{"compound": "rhombohedral BiSb₃Te₆", "space_group": "R3m", "system": "temperature: 600, bands: hse06", "method": "Boltzmann transport with scattering in proportion to the density of states (r2SCAN's bands fitted to HSE06's, with spin-orbit coupling)", "thermopower of the undoped material at 600 K with DOS-proportional scattering [μV K⁻¹]": 51}